Simulation summary

Within r2SCAN with HSE06 band edges, H at an interstitial site (H_i) in double perovskite Ba2MgMoO6 (in the growth that favours it most) (remark: further charges may be stable) is found to have a formation energy in the +1 charge state with the Fermi level at the valence band maximum of -1.57 eV and a formation energy in the 0 charge state with the Fermi level at the valence band maximum of 1.18 eV. Within r2SCAN with HSE06 band edges, B vacancy in Ca2SiB2O7 [P-421m] (in the growth that favours it most) (remark: further charges may be stable) is found to have a formation energy in the +3 charge state with the Fermi level at the valence band maximum of 2.37 eV, a formation energy in the +2 charge state with the Fermi level at the valence band maximum of 2.26 eV, a formation energy in the +1 charge state with the Fermi level at the valence band maximum of 2.44 eV, a formation energy in the 0 charge state with the Fermi level at the valence band maximum of 4.09 eV, a formation energy in the -1 charge state with the Fermi level at the valence band maximum of 6.17 eV and a formation energy in the -2 charge state with the Fermi level at the valence band maximum of 9.40 eV. Within r2SCAN with HSE06 band edges, Al vacancy in Ca2Al2Sn2O9 [Pbcn] (in the growth that favours it most) (remark: further charges may be stable) is found to have a formation energy in the -3 charge state with the Fermi level at the valence band maximum of 14.11 eV. H at an interstitial site (H_i) in Ba2HfTiO6 [P4mm] (in the growth that favours it most) was studied in r2SCAN with HSE06 band edges (remark: further charges may be stable), where its formation energy in the +1 charge state with the Fermi level at the valence band maximum equals -1.46 eV, its formation energy in the 0 charge state with the Fermi level at the valence band maximum equals 2.00 eV and its formation energy in the -1 charge state with the Fermi level at the valence band maximum equals 6.76 eV. A Se vacancy defect (VSe) in HgGa4As4Se [R3m] (in the growth that favours it most) was studied in r2SCAN+rVV10 with HSE06 band edges, where its formation energy in the +2 charge state with the Fermi level at the valence band maximum equals 0.92 eV, its formation energy in the +1 charge state with the Fermi level at the valence band maximum equals 1.43 eV, its formation energy in the 0 charge state with the Fermi level at the valence band maximum equals 0.81 eV, its formation energy in the -1 charge state with the Fermi level at the valence band maximum equals 1.55 eV and its formation energy in the -2 charge state with the Fermi level at the valence band maximum equals 2.42 eV. Within r2SCAN with HSE06 band edges, a La atom occupying a Ca lattice site (LaCa) in Ca2PtSnO6 [P2_1/c] (in the growth that favours it most) (remark: further charges may be stable) is found to have a formation energy in the +1 charge state with the Fermi level at the valence band maximum of -0.99 eV and a formation energy in the 0 charge state with the Fermi level at the valence band maximum of 1.27 eV. Within r2SCAN with HSE06 band edges, a N atom occupying an O lattice site (NO) in K3NaTh2O6 [C2/c] (site 8f at 0.15 0.27 0.65, in the growth that favours it most) is found to have a formation energy in the 0 charge state with the Fermi level at the valence band maximum of 2.10 eV and a formation energy in the -1 charge state with the Fermi level at the valence band maximum of 4.66 eV. A Cl atom occupying an O lattice site (ClO) in Ba2Hf3O8 [C2/m] (site 4i at 0.4 0 0.53, in the growth that favours it most) was studied in r2SCAN with HSE06 band edges (remark: further charges may be stable), where its formation energy in the +1 charge state with the Fermi level at the valence band maximum equals -3.25 eV, its formation energy in the 0 charge state with the Fermi level at the valence band maximum equals 1.65 eV and its formation energy in the -1 charge state with the Fermi level at the valence band maximum equals 7.91 eV. Within r2SCAN with HSE06 band edges, a N atom occupying an O lattice site (NO) in InNbO4 [C2/m] (site 4i at 0.25 0 0.65, in the growth that favours it most) is found to have a formation energy in the 0 charge state with the Fermi level at the valence band maximum of 3.18 eV and a formation energy in the -1 charge state with the Fermi level at the valence band maximum of 4.83 eV. P vacancy in In3AlP4 [P-43m] (in the growth that favours it most) was studied in r2SCAN with HSE06 band edges (remark: further charges may be stable), where its formation energy in the -3 charge state with the Fermi level at the valence band maximum equals 8.10 eV. Zn on Ba's site in Ba2ZnSi2O7 [C2/c] (in the growth that favours it most) was studied in r2SCAN with HSE06 band edges, where its formation energy in the +1 charge state with the Fermi level at the valence band maximum equals 0.68 eV, its formation energy in the 0 charge state with the Fermi level at the valence band maximum equals 1.79 eV, its formation energy in the -1 charge state with the Fermi level at the valence band maximum equals 6.22 eV and its formation energy in the -2 charge state with the Fermi level at the valence band maximum equals 10.96 eV. Within r2SCAN+rVV10 with HSE06 band edges, a Li atom occupying a Zn lattice site (LiZn) in AgZnGaTe3 [Cm] (in the growth that favours it most) is found to have a formation energy in the 0 charge state with the Fermi level at the valence band maximum of 0.38 eV and a formation energy in the -1 charge state with the Fermi level at the valence band maximum of 0.41 eV.